Cs₂NaInP₂ [Ibam] / r2SCAN / r2SCAN gap without the coupling 1.68 eV
C14 TaCo₂ / r2SCAN / plasma frequency 2.67 eV / rms Fermi velocity 1.83 ×10⁵ m/s / resistivity times mean free path 14.0 ×10⁻¹⁶ Ω m² / lowest plasma frequency 2.63 eV / highest plasma frequency 2.70 eV / resistivity times mean free path along best axis 13.8 ×10⁻¹⁶ Ω m²
RbIO3 [R3m] / r2SCAN / largest shear thickness coupling k2 28.3 % / largest clamped film e31f 0.28 C/m² / largest harvesting figure 0.81 GPa
rhombohedral Al₂O₃ (011̄2)/Sr₂TiO₄ (110) interface / r2SCAN+rVV10 / work of separation 1.63 J/m² / shortest distance across 1.81 Å / interface dipole 1.03 eV
MgFe₂I₈ [C2/m] / r2SCAN+U+rVV10 shifted to the HSE06 gap / theoretical onset above band gap 0.02 eV / onset of direct absorption at 10 per μm 2.26 eV / direct absorption at 589 nm 0.00 per μm / efficiency of an ideal solar cell 0.5 μm thick by direct absorption 19.5 %
Cu₂O (110) on Cu₂CdGeTe₄ (110) / r2SCAN+rVV10 with HSE06 band edges / conduction offset (film less substrate) 0.95 eV
FeCo4Ni8 [C2/m], (100) surface, 7.8 Å film / PBEsol / theoretical band gap 0.00 eV
Be₂STe [I4̄2d] / r2SCAN (remark: doubtful) / mean electron mass 0.34 m_e
BaTmAuTe₃ [Cmcm] / HSE06 (remark: 4f levels left out) / theoretical least direct gap 1.46 eV / theoretical band gap with spin-orbit coupling 0.98 eV / theoretical least direct gap with spin-orbit coupling 1.29 eV
Y₂NiAl₄Si₂ [I4/mmm] / r2SCAN / bulk modulus 101 GPa
amorphous In77Zn13Ge10 oxide / r2SCAN+rVV10 (remark: a learned potential made the glass; this method failed its lab check; its conductivities tend to be low) / Allen-Feldman thermal conductivity (100 K) 0.434 W/(m K) / Allen-Feldman thermal conductivity (150 K) 0.561 W/(m K) / Allen-Feldman thermal conductivity (200 K) 0.647 W/(m K) / Allen-Feldman thermal conductivity (250 K) 0.705 W/(m K) / Allen-Feldman thermal conductivity (400 K) 0.791 W/(m K) / Allen-Feldman thermal conductivity (500 K) 0.816 W/(m K)
LiBiIn2Cl6 [P21/c] / r2SCAN+rVV10 / mean Bader charge (Li) 0.92 e / mean Bader charge (Bi) 1.76 e / mean Bader charge (In) 0.82 e / mean Bader charge (Cl) -0.72 e